First-principles data

Crystal & Symmetry & Functional & C$_{p}$ at 300 K (MLIP) [J/(mol K)] \\
\hline
K2Te & Pnma & a learned potential, quasi-harmonic to first order, at constant pressure, on a structure that the potential relaxed and DFT didn't & 76.8 \\